First-principles data

According to PET-OMAD-S (machine-learned potential), Tc (Fm-3m) has a mean linear thermal expansion coefficient at 300 K of 6.702 10⁻⁶/K, a mean Grüneisen parameter at 300 K of 1.898, a heat capacity at constant pressure at 300 K of 24.20 J/(mol K) and an entropy at 298.15 K of 35.80 J/(mol K). In the lab, Tc (P63/mmc) shows a heat capacity of 23.8 J/(mol K) (298 K). In the lab, Tc (hcp, P63/mmc) shows a linear thermal expansion coefficient of 8.06 10⁻⁶/K. According to PBEsol, quasi-harmonic to first order, at constant pressure, CsPaSe3 (Pm-3m) has a heat capacity at constant pressure at 300 K by PBEsol of 122.0 J/(mol K). According to PBEsol, NaAg3Cl4 (Pm-3m) has a mean linear thermal expansion coefficient at 300 K of 30.96 10⁻⁶/K, a mean Grüneisen parameter at 300 K of 2.312, a heat capacity at constant pressure at 300 K of 206.16 J/(mol K) and an entropy at 298.15 K of 355.92 J/(mol K). At the PBEsol level, CaF2-type PtAl2 shows a lowest optical phonon at the zone centre (negative if imaginary) of 238.8 cm⁻¹, a mean linear thermal expansion coefficient at 300 K of 8.174 10⁻⁶/K, a mean Grüneisen parameter at 300 K of 1.537, a heat capacity at constant pressure at 300 K of 69.51 J/(mol K) and an entropy at 298.15 K of 87.93 J/(mol K).